[r2SCAN+rVV10] TaNi2Se2S (P21/m): sliding barrier ΔE_slide = 3.73 meV Å⁻², sliding energy barrier (higher value if there are two interlayer gaps) = 3.73 meV Å⁻²
[r2SCAN+rVV10] Ac2CoSi (R3m): sliding barrier ΔE_slide = 1.43 meV Å⁻², sliding energy barrier (higher value if there are two interlayer gaps) = 1.43 meV Å⁻²
[optB86b-vdW] ScSe3 (Cmcm): sliding barrier ΔE_slide = 2.71 meV Å⁻²